{"formula": "Mg₃ZnS₂Te₂", "sg": "#25", "xc": "PET-MAD-S 1.6 (machine-learned potential)", "volume of the unit cell [Å³]": 213.5, "number of atoms in the cell": 8}
{"formula": "Sr₃Ni₂O₆", "sg": "#15", "xc": "r2SCAN+U", "conventional cell volume (44 atoms) [Å³]": 567.2}
{"formula": "chalcopyrite BeSiP₂", "xc": "r2SCAN", "cell volume [Å³]": 267.2, "number of atoms in the cell": 16}
{"formula": "CsIBr", "sg": "Cm", "xc": "r2SCAN", "conventional cell volume [Å³]": 1270, "number of formula units Z": 8}
{"formula": "Sr₅In₄", "sg": "#62", "xc": "r2SCAN", "cell volume V [Å³]": 1392, "number of atoms in the cell": 36}
{"formula": "Sc₂ZnCdSn₂", "sg": "#38", "xc": "HSE06", "cell volume [Å³]": 255.5, "number of formula units Z": 2}
{"formula": "L12 NbRu3", "sg": "Pm-3m", "xc": "PBEsol", "volume of the unit cell (Z = 1) [Å³]": 57.09}
{"formula": "Ni₇CuN₂", "sg": "#123", "xc": "r2SCAN", "volume of the conventional unit cell (Z = 1) [Å³]": 101.9}
{"formula": "Ta2WO7", "sg": "C2/c", "xc": "r2SCAN+rVV10", "unit cell volume (40 atoms) [Å³]": 468.4}
{"formula": "rock-salt AgCl", "sg": "Fm-3m", "xc": "PBE", "volume of the conventional unit cell [Å³]": 176.7, "number of formula units Z": 4}
{"formula": "Ga₄N₃As", "sg": "#8", "xc": "PBE", "cell volume (Z = 2) [Å³]": 230.7, "volume per atom [Å³]": 14.42}
{"formula": "SrMgBi2", "sg": "I4/mmm", "xc": "HSE06", "volume of the conventional unit cell (Z = 4) [Å³]": 511.7}
{"formula": "GeVFeO4", "sg": "P212121", "xc": "PBE+U", "unit cell volume (Z = 4) [Å³]": 339.1, "volume per atom [Å³]": 12.11}
{"formula": "TaNb₂MoCo₂", "sg": "#42", "xc": "rVV10", "volume of the unit cell (Z = 4) [Å³]": 373.5}
{"formula": "Li₅CrGe₂O₈", "sg": "#5", "xc": "PBE+U", "conventional cell volume [Å³]": 372.2, "number of atoms in the cell": 32, "volume per atom [Å³]": 11.63}
{"formula": "KYSn₂O₆", "sg": "#225", "xc": "SCAN", "unit cell volume (40 atoms) [Å³]": 519.9}
{"formula": "TeSe₈", "sg": "#1", "xc": "PBE", "unit cell volume (Z = 1) [Å³]": 270.4}
{"formula": "InBN2", "sg": "R3m", "xc": "PET-OMat-S (machine-learned potential)", "unit cell volume (hexagonal axes) [Å³]": 258.0, "number of atoms in the cell": 24, "volume per atom [Å³]": 10.75}
{"formula": "ordered Cd₀.₅Hg₀.₅Te", "sg": "#156", "xc": "Stillinger-Weber (force field)", "volume of the unit cell (4 atoms) [Å³]": 135.4}
{"formula": "FeGeO₃", "sg": "#1", "xc": "r2SCAN+U", "volume of the conventional unit cell [Å³]": 101.5, "number of formula units Z": 2}
{"formula": "Ta₂Sn₂S₇Se", "sg": "#156", "xc": "rev-vdW-DF2", "volume of the conventional unit cell [Å³]": 259.6, "number of formula units Z": 1, "volume per atom [Å³]": 21.64}
{"formula": "BaSrPdSi", "sg": "#160", "xc": "rev-vdW-DF2", "volume of the conventional unit cell (hexagonal axes) [Å³]": 413.9, "number of formula units Z": 3}
{"formula": "Sn3Si5", "sg": "R3m", "xc": "SevenNet-0 (machine-learned potential)", "cell volume (hexagonal axes, 24 atoms) [Å³]": 612.8, "volume per atom [Å³]": 25.53}
{"formula": "ZrPtSi₂", "sg": "#166", "xc": "PBEsol", "cell volume V (hexagonal axes, 12 atoms) [Å³]": 193.0}